crystal	symmetry	functional	other spins edge below the valence band top [eV]	other spins edge above the conduction band bottom [eV]
triclinic Na$_{3}$Gd(PO$_{4}$)$_{2}$	P-1	r2SCAN meta-GGA	0.04	0.93
orthorhombic Rb$_{2}$VIBr$_{5}$	Imm2	r²SCAN+U+rVV10	0.02	1.00
monoclinic Fe$_{6}$O$_{7}$F$_{5}$	C2	r²SCAN+U	0.15	1.34
monoclinic manganese(II) metavanadate (MnV$_{2}$O$_{6}$)	C2/m	r²SCAN+U	1.47	0.22
triclinic C$_{38}$H$_{30}$CuN$_{4}$O$_{4}$	P-1	r²SCAN+rVV10	0.21	0.37
NaAgPuCl6	P-31c	r²SCAN+U	0.01	1.14
triclinic V$_{2}$OF$_{5}$	P1	r²SCAN+U	2.76	1.08
orthorhombic K$_{3}$CrBrF$_{6}$	Pbam	r²SCAN+U	0.05	1.49
Na2ReF6	P42/mnm	r2SCAN meta-GGA	3.74	1.51
tetragonal Sr$_{4}$MnF$_{10}$	I4/m	r²SCAN+U	1.49	0.42
Cr(SH)S	Pnma	r2SCAN meta-GGA	0.43	0.53
MnVP2O7	C2	r²SCAN+U	1.81	0.13
orthorhombic BaCeAuTeSe$_{2}$	Cmcm	r²SCAN+rVV10	0.55	0.13
SrRh2F11	I4/mcm	r2SCAN meta-GGA	0.40	1.77
trigonal RbNiCoCl$_{6}$	P312	r²SCAN+U+rVV10	0.27	0.00
YTiSi2O7	C2	r²SCAN+U	2.56	0.62
monoclinic MnNpBr$_{5}$	C2/c	r²SCAN+U	1.40	0.66
trigonal Ni$_{4}$B$_{2}$S$_{6}$O$_{25}$	P-3	r²SCAN+U	0.17	2.07
monoclinic Sr$_{5}$Fe$_{4}$MoO$_{15}$	C2/m	r²SCAN+U	0.34	1.24
rhombohedral YCd$_{2}$NpO$_{6}$	R3	r²SCAN+U	1.21	0.23
rhombohedral Ag(BF$_{4}$)$_{3}$	R3c	r2SCAN meta-GGA	0.07	7.15
trigonal CsLiNbCl$_{6}$	P-31c	r²SCAN+rVV10	2.58	0.44
monoclinic Eu(NH$_{3}$)$_{2}$Cl$_{2}$	C2/m	r²SCAN+rVV10	4.69	0.15
monoclinic Li$_{4}$Ni$_{3}$Mn(PO$_{4}$)$_{4}$	Pm	r²SCAN+U	1.25	0.05
rhombohedral Li$_{4}$Sc$_{3}$PuSe$_{8}$	R-3m	r2SCAN meta-GGA	0.95	0.10
triclinic Gd$_{2}$Zn(SO$_{4}$)$_{2}$(TeO$_{3}$)$_{2}$	P-1	r2SCAN meta-GGA	0.02	0.19
type K europium pyrosilicate	-	r2SCAN meta-GGA	0.24	3.93
Cu(SO2)2(PF6)2	Fdd2	r2SCAN meta-GGA	0.53	1.45
trigonal SrZnMnF$_{6}$	P312	r²SCAN+U	2.11	0.30
trigonal Rb$_{3}$CeNb$_{2}$O$_{8}$	P-3m1	r²SCAN+U	3.02	0.08
monoclinic Rb$_{3}$Ac$_{2}$PuSe$_{6}$	C2/m	r²SCAN+rVV10	1.07	0.81
monoclinic Sc$_{3}$NpS$_{6}$	P2$_{1}$/m	r2SCAN meta-GGA	0.73	0.12